Simulation summary

Q: What does GFN1-xTB (tight binding) give for B₆N₅P in R32, rhombohedral?
A: The volume of the conventional unit cell (hexagonal axes, Z = 3) is 368.7 Å³.